Simulation summary

Task: estimate the r²SCAN result for orthorhombic Ba3Al2 in Cmmm, no. 65.
Answer: volume of the conventional unit cell (Z = 2) 435.9 Å³

Q: What does B3LYP+SOC give for tetragonal BePbZn2S4 in I-42m, no. 121?
A: The unit-cell volume is 351.7 Å³ and the number of atoms in the cell is 16.

Task: estimate the vdW-DF-C09 result for tetragonal AlGaSe5 in I-4, no. 82.
Answer: volume of the conventional unit cell (Z = 2) 338.1 Å³ and volume per atom 24.15 Å³

Q: What does r²SCAN give for cubic Sr2NiMnO6 in Fm-3m, no. 225?
A: The cell volume V is 438.8 Å³ and the number of atoms in the cell is 40.

Task: estimate the EAM (force field) result for Fe6Co2Pt in Immm.
Answer: unit cell volume (Z = 2) 206.5 Å³

Task: estimate the r²SCAN result for Mg2RuGa in Imm2.
Answer: conventional cell volume 127.7 Å³ and number of formula units Z 2

Q: What does PET-MAD-S 1.6 (machine-learned potential) give for orthorhombic Zr2TiNb6 in Fmmm, no. 69?
A: The unit-cell volume (36 atoms) is 695.0 Å³.

Task: estimate the HSE06 result for monoclinic Cd2HgMgTe4 in Cm, no. 8.
Answer: cell volume 558.7 Å³, number of formula units Z 2 and volume per atom 34.92 Å³

Task: estimate the r²SCAN+rVV10 result for trigonal ordered WBSe2.75S0.25 in P-3m1, no. 164.
Answer: conventional cell volume 748.0 Å³ and number of atoms in the cell 40

Q: What does r²SCAN give for BaTi4O9 in Pmmn?
A: The volume of the unit cell (28 atoms) is 348.6 Å³ and the volume per atom is 12.45 Å³.

Q: What does B3LYP give for ErSi2 in P6/mmm?
A: The unit cell volume (3 atoms) is 57.81 Å³ and the volume per atom is 19.27 Å³.

Task: estimate the GGA-PBEsol result for Ti2Ta2Pt4Al3Cu5 in Fmm2.
Answer: unit cell volume (Z = 4) 914.7 Å³

Task: estimate the vdW-DF-C09 result for Au8In3Bi in P-6m2.
Answer: volume of the conventional unit cell 236.1 Å³ and number of atoms in the cell 12

Q: What does MS-PBEl give for tetragonal TiGeTe in P4/nmm, no. 129?
A: The unit-cell volume is 115.6 Å³ and the number of formula units Z is 2.

Q: What does GGA-PBEsol give for VZr3Ti2N6 in P-3m1?
A: The unit cell volume is 124.8 Å³, the number of formula units Z is 1 and the volume per atom is 10.40 Å³.

Task: estimate the PET-OMAD-S+D3(BJ) (machine-learned potential) result for tetragonal Li2CdSiS4 in I-4, no. 82.
Answer: cell volume (16 atoms) 312.9 Å³ and volume per atom 19.56 Å³

Task: estimate the PET-OMat-S (machine-learned potential) result for tetragonal Ta12Os3Ru in I4/mmm, no. 139.
Answer: unit-cell volume (Z = 2) 549.3 Å³

Task: estimate the MACE-MPA-0 (machine-learned potential) result for BaBiPO6 in P312.
Answer: cell volume V (Z = 1) 138.3 Å³

Q: What does r²SCAN give for rhombohedral Ca3TaO6 in R-3, no. 148?
A: The unit cell volume (hexagonal axes, Z = 6) is 860.4 Å³.

Q: What does rVV10 give for trigonal Cd2Ga2S5 in P-3m1, no. 164?
A: The unit cell volume is 199.6 Å³ and the number of atoms in the cell is 9.

Q: What does LAK give for cubic ordered InP0.75Sb0.25 in P-43m, no. 215?
A: The unit cell volume is 233.7 Å³ and the number of atoms in the cell is 8.

Task: estimate the Stillinger-Weber (force field) result for tetragonal CdS in P4_2/mnm, no. 136.
Answer: unit cell volume (Z = 4) 218.5 Å³

Task: estimate the PBE+U result for orthorhombic PbMnPtO4 in Pbam, no. 55.
Answer: cell volume (28 atoms) 402.1 Å³

Task: estimate the r²SCAN+U result for calcite-type ScBO3.
Answer: cell volume (hexagonal axes, 30 atoms) 300.6 Å³ and volume per atom 10.02 Å³

Task: estimate the optB86b-vdW result for orthorhombic SnI2 in Cmcm, no. 63.
Answer: volume of the conventional unit cell 988.1 Å³ and number of formula units Z 8

Q: What does r²SCAN0 give for tetragonal KCu2VO4 in I-42m, no. 121?
A: The unit cell volume is 204.5 Å³, the number of formula units Z is 2 and the volume per atom is 12.78 Å³.

Task: estimate the r²SCAN+D4 result for zinc-blende GaN in F-43m.
Answer: conventional cell volume (8 atoms) 90.08 Å³

Q: What does r²SCAN give for monoclinic KSeH in P2_1/m, no. 11?
A: The cell volume V is 154.6 Å³, the number of formula units Z is 2 and the volume per atom is 25.76 Å³.

Q: What does WC give for TiTaMoSi6 in P2?
A: The unit cell volume (Z = 1) is 125.0 Å³ and the volume per atom is 13.88 Å³.

Task: estimate the r²SCAN result for hexagonal TaOsIr in P6_3/mmc, no. 194.
Answer: volume of the conventional unit cell 275.9 Å³ and number of atoms in the cell 18

Task: estimate the GGA-PBEsol result for monoclinic SbTeI in C2/m, no. 12.
Answer: volume of the unit cell (Z = 4) 412.8 Å³

Task: estimate the GGA-PBE result for Sc2GaAlN4 in Pmm2.
Answer: volume of the conventional unit cell 96.57 Å³ and number of atoms in the cell 8